| Formula | Theory | HSE06+SOC band gap of the bands used (negative for band overlap) [eV] |
|---|---|---|
| alpha-germanium monosulfide | r2SCAN's bands fitted to HSE06's (with spin-orbit coupling) | 1.69 |